DFT results

Compound, Method, one-dimensional rms displacement of Al atoms at 298 K [Å], one-dimensional rms displacement of As atoms at 298 K [Å]
zinc-blende aluminum arsenide, r²SCAN, 0.089, 0.083